Formula & Space group & Method & Result \\
\hline
LaNb$_2$VO$_6$ & Amm2, No. 38 & r2SCAN & unit-cell volume 260.2 Å³; number of formula units Z 2; volume per atom 13.01 Å³ \\
SrSnS2 & R-3m & PET-OMAD-S (machine-learned potential) & unit-cell volume (hexagonal axes, 12 atoms) 306.3 Å³ \\
Ag2CuPO4 & P21/c & r²SCAN+rVV10 & unit-cell volume 789.1 Å³; number of formula units Z 8; volume per atom 12.33 Å³ \\
Ta5Sb & Cmmm & PBEsol & unit-cell volume (12 atoms) 216.6 Å³ \\
MnCl3 & Fddd & r2SCAN & unit-cell volume 1547 Å³; number of formula units Z 16 \\
La$_2$FeTe$_4$ & C2, No. 5 & r²SCAN+rVV10 & unit-cell volume 883.7 Å³; number of atoms in the cell 28; volume per atom 31.56 Å³ \\
NaCl-type tin monoarsenide & - & PBE & unit-cell volume (8 atoms) 195.7 Å³ \\
Hf$_3$ZrSe$_6$Te$_2$ & P2/m, No. 10 & rVV10 & unit-cell volume 328.3 Å³; number of formula units Z 1 \\